| compound | symmetry | theory | unit cell volume [Å³] | number of atoms in the cell |
|---|---|---|---|---|
| ZnBi$_{2}$O$_{6}$ | Pmn2$_{1}$ | PBE | 252.8 | 18 |